Calculated properties

With r²SCAN + SOC, we obtain for Sc3VO7 [C2221] a undoped Seebeck coefficient (900 K) of 88 μV/K.
With r²SCAN + SOC, we obtain for niobium sesquioxide [C2/c] (remark: The undoped crystal's own electrons and holes change the coefficient by 10 μV/K or more up to 10²¹ per cm³ at 300 K, up to 10²¹ at 600 K and up to 10²¹ at 900 K, and the second set's often at heavier doping and lower temperature too. Those values, of which some even have their sign reversed, hang on the overlap, and on giving electrons and holes the same relaxation time. r2SCAN can close a real gap. HSE06 gives these bands no gap) a undoped Seebeck coefficient (third, 300 K) of 4 μV/K, a undoped Seebeck coefficient (third, 600 K) of 9 μV/K and a undoped Seebeck coefficient (third, 900 K) of 15 μV/K.